{"formula": "MnPtS₄ (100) surface", "sg": "C2/m", "case": "top layer 2 S, then MnPt, from the bulk band edges", "xc": "HSE", "conduction band minimum below the vacuum level [eV]": 5.2}
{"formula": "Mg₂Ni₃O₈ (001) surface", "sg": "C2/m", "case": "top layer Mg, then 2 O, from the bulk band edges", "xc": "r2SCAN+U", "conduction band minimum below the vacuum level [eV]": 5.2}
{"formula": "w-BAs (101̄0) surface", "case": "top layer BAs, then BAs, from the bulk band edges", "xc": "r²SCAN", "conduction band minimum below the vacuum level [eV]": 3.3}
{"formula": "WSTe", "case": "isolated sheet", "xc": "HISS", "remark": "doubtful", "conduction band minimum below the vacuum level [eV]": 4.5}